DFT results

Ru2Co4PtGeSi4 (space group I4mm) | r2SCAN (remark: another spin order may be lower) | magnetic moment per formula unit: 3.46 μB
Lu(OH)3·H2O (space group P1) | r²SCAN+D4 | magnetic moment per formula unit: 0.00 μB
ZrAl₂NiN₄ (space group Pmn2₁) | r2SCAN | magnetic moment per formula unit: 0.00 μB
TiScTl₂Te₄ (space group P2/m) | r2SCAN (remark: the magnetic order is undecided) | magnetic moment per formula unit: 1.01 μB
U2Ni2In (space group P4/mbm) | r2SCAN (remark: other calculations of this phase find no net moment) | magnetic moment per formula unit: 3.89 μB
Zn₆La₁₀O₂₁ (space group Fmm2) | r²SCAN+U | magnetic moment per formula unit: 0.00 μB
NiFe (space group C2/m) | PBE | magnetic moment per formula unit: 3.25 μB
TaTi₃KSi₆As₂ (space group Amm2) | r2SCAN | magnetic moment per formula unit: 0.00 μB
Ba₂K₂SCl₄ (space group Pm) | r2SCAN | magnetic moment per formula unit: 0.00 μB
PbCdPd₃S₂ (space group R3̄m) | r2SCAN | magnetic moment per formula unit: 0.00 μB
LaNa₃O₃ (space group P3̄1m) | r2SCAN | magnetic moment per formula unit: 0.00 μB
BiTbCaSrO₆ (space group P1̄) | r²SCAN+rVV10 (remark: 4f moments left out) | magnetic moment per formula unit: 0.00 μB
Rb2CuAs (space group Cmcm) | r²SCAN+rVV10 | magnetic moment per formula unit: 0.00 μB
SrBa₃O₃ (space group P1̄) | r2SCAN | magnetic moment per formula unit: 0.00 μB
KFr₂SbCl₆ (space group Fm3̄m) | HSEsol | magnetic moment per formula unit: 0.00 μB
La2Ta12O33 (space group Cmmm) | r2SCAN | magnetic moment per formula unit: 0.00 μB